ordered Ir3Sn0.25Ge0.75 (P-42m, #111) was studied in DFT-r2SCAN, where its volume of the conventional unit cell equals 235.2 Å³ and its number of atoms in the cell equals 16.
Within DFT-r2SCAN, KCo2As2 (I4/mmm, #139) is found to have a volume of the conventional unit cell (Z = 2) of 191.3 Å³ and a volume per atom of 19.13 Å³.
CsCaPuBr6 (P-31c) was studied in r²SCAN+rVV10, where its volume of the conventional unit cell (Z = 2) equals 734.8 Å³.
Within rVV10, CoC2N2SeS (Cm) (remark: doubtful) is found to have a volume of the conventional unit cell of 225.6 Å³ and a number of atoms in the cell of 14.
Within DFT-r2SCAN, La4PdZn3 (P4/mmm, #123) is found to have a volume of the conventional unit cell of 208.2 Å³ and a number of formula units Z of 1.
Within AM05, NiAg8 (I4/mmm, #139) is found to have a volume of the conventional unit cell (18 atoms) of 286.7 Å³ and a volume per atom of 15.93 Å³.
Within r²SCAN-L, TiAlC2 (P4/mmm, #123) is found to have a volume of the conventional unit cell of 39.80 Å³ and a number of atoms in the cell of 4.
Within PET-OMAD-S (machine-learned potential), MgNi4S6 (R-3) is found to have a volume of the conventional unit cell (hexagonal axes) of 469.1 Å³ and a number of atoms in the cell of 33.